Compound; Symmetry; System; Functional; Remark; Work function [eV]; experiment
In; -; (001)-oriented film, slab thickness of about 9 Å; PBEsol; -; 4.05; -
CuSnO2; No. 99; atomically thin sheet, 2-layer-thick film; LDA; doubtful; 5.28; -
hexagonal close-packed Tc(10-11); -; -; PBE; -; 4.69; Tc (P63/mmc): work function 4.58 eV (polycrystal)
NiPtSi2(100); No. 31; 5.3 Å thick layer; PBE; -; 4.68; -
KIn2Ga2; I4/mmm; (100) surface, 6.9 Å film; PBEsol; -; 3.62; -
Cu2Co(100); No. 139; 6.1 Å thick layer; PBEsol; -; 4.58; -
ordered Hf0.5Zr0.5Ge(100); No. 59; 7.9 Å thick layer; optB88-vdW; -; 4.01; -
CdPd2Ba2(011); No. 71; -; r2SCAN; -; 2.13; -